First-principles data

Calculations on monoclinic Mg2InVO6 (space group Cc) with GGA-PBE yield a unit cell volume of 493.6 Å³ and a number of formula units Z of 4.

With r²SCAN+U, we obtain for triclinic BaAg2CuV2O8 (space group P-1) a volume of the unit cell (28 atoms) of 381.9 Å³.

With r²SCAN, we obtain for trigonal AuCuSbBi (space group P3m1) a unit cell volume (4 atoms) of 89.75 Å³ and a volume per atom of 22.44 Å³.

Calculations on monoclinic Al3Se2S (space group C2/c) with r²SCAN yield a cell volume V of 459.4 Å³ and a number of formula units Z of 4.

Calculations on orthorhombic Hf2CrN3 (space group Immm) with GGA-PBEsol yield a cell volume (12 atoms) of 127.1 Å³.

With PBE0, we obtain for rock-salt ZrN (space group Fm-3m) a unit-cell volume (Z = 4) of 94.96 Å³.

With r²SCAN+U, we obtain for orthorhombic CsSr2UO5 (space group Immm) a volume of the unit cell (18 atoms) of 332.8 Å³.

Calculations on Ba2HTeO6 (space group P1) with r²SCAN yield a cell volume V of 151.3 Å³ and a number of atoms in the cell of 10.

Calculations on CsTaO3 (space group C2/m) with r²SCAN yield a conventional cell volume (40 atoms) of 711.2 Å³ and a volume per atom of 17.78 Å³.

Calculations on rhombohedral Co2NiCu2 (space group R-3m) with GGA-PBEsol yield a cell volume (hexagonal axes, 15 atoms) of 161.3 Å³ and a volume per atom of 10.76 Å³.

Calculations on hexagonal BaAu2Ge (space group P6_3/mmc) with LDA yield a cell volume (8 atoms) of 196.8 Å³ and a volume per atom of 24.60 Å³.

With GGA-PBE, we obtain for tetragonal Cs3Tl2In (space group I4/mmm) a volume of the unit cell (24 atoms) of 1454 Å³ and a volume per atom of 60.59 Å³.

With r²SCAN, we obtain for rock-salt strontia a cell volume of 138.2 Å³ and a number of formula units Z of 4.

With MACE-MPA-0 (machine-learned potential), we obtain for rock-salt scandium monoselenide a unit-cell volume of 162.7 Å³, a number of atoms in the cell of 8 and a volume per atom of 20.34 Å³.

Calculations on orthorhombic SrLaInS4 (space group Pnma) with r²SCAN+rVV10 yield a unit cell volume (28 atoms) of 675.4 Å³ and a volume per atom of 24.12 Å³.

With GGA-PBEsol, we obtain for V5Re4S (space group Cmcm) a conventional cell volume of 535.6 Å³ and a number of atoms in the cell of 40.

Calculations on AgSnBi2Te4 (space group P2/m) with GGA-PBEsol yield a unit-cell volume of 238.2 Å³, a number of atoms in the cell of 8 and a volume per atom of 29.78 Å³.

Calculations on Cd3ZnTe4 (space group P-43m) with r²SCAN+rVV10 yield a cell volume of 263.0 Å³, a number of formula units Z of 1 and a volume per atom of 32.87 Å³.

With r²SCAN, we obtain for SnOS (space group P213) a conventional cell volume of 188.5 Å³ and a number of atoms in the cell of 12.

Calculations on monoclinic ordered InI0.2Cl0.8 (space group C2/m) with r²SCAN+rVV10 yield a cell volume (20 atoms) of 610.4 Å³ and a volume per atom of 30.52 Å³.

With MACE-MPA-0 (machine-learned potential), we obtain for orthorhombic La3Cu (space group Pnma) a unit cell volume of 498.8 Å³ and a number of formula units Z of 4.

With r²SCAN, we obtain for monoclinic Ce2Th3PaP6 (space group C2/m) a cell volume V of 596.4 Å³ and a number of atoms in the cell of 24.

With HSE, we obtain for trigonal Hg4Zn2S3Se3 (space group P3m1) a unit cell volume of 306.8 Å³ and a number of formula units Z of 1.

Calculations on cubic LiNbFeGe (space group F-43m) with r²SCAN yield a unit cell volume of 201.8 Å³ and a number of atoms in the cell of 16.

With HSE12s, we obtain for CuGaTeS (space group Cc) a volume of the unit cell of 368.8 Å³ and a number of atoms in the cell of 16.

Calculations on trigonal Hf4Al2CN (space group P-3m1) with GGA-PBEsol yield a unit cell volume (8 atoms) of 126.6 Å³.

Calculations on tetragonal NS2 (space group P4_2nm) with r²SCAN+D3(BJ) yield a unit cell volume of 464.8 Å³, a number of atoms in the cell of 24 and a volume per atom of 19.37 Å³.

Calculations on orthorhombic ordered Nb0.5Ta0.5Mo2 (space group Cmmm) with r²SCAN yield a cell volume V of 196.0 Å³ and a number of atoms in the cell of 12.

With GGA-PBE, we obtain for A15 trimolybdenum silicide a volume of the conventional unit cell of 118.1 Å³, a number of atoms in the cell of 8 and a volume per atom of 14.76 Å³.

Calculations on orthorhombic KNOF2 (space group Pnma) with r²SCAN yield a unit-cell volume of 313.8 Å³, a number of atoms in the cell of 20 and a volume per atom of 15.69 Å³.

Calculations on tetragonal Mo2Ru3RhSi2 (space group I4mm) with r²SCAN yield a volume of the conventional unit cell (Z = 2) of 215.0 Å³.

Calculations on tetragonal Cu2InGaSe4 (space group I-4) with PET-OMat-S (machine-learned potential) yield a cell volume V of 383.4 Å³ and a number of formula units Z of 2.